DFT results

formula  symmetry  case  functional  remark  result
bixbyite In2O3  Ia-3  C on O's site next to Zr on In's site  DFT-HSE06  -  metastable trap level E_t − E_v (+4/+3) 2.00 eV; metastable trap depth E_c − E_t (+4/+3) 0.61 eV; metastable trap level E_t − E_v (+1/0) 2.46 eV; metastable trap depth E_c − E_t (+1/0) 0.14 eV
alpha-Al2O3  R-3c  vacancy-carbon pair (v(O)–C(Al))  DFT-r2SCAN  C_Al–v_O(+3) may not be converged; C_Al–v_O can rearrange into a lower defect  metastable trap level E_t − E_v (+3/+2) 2.51 eV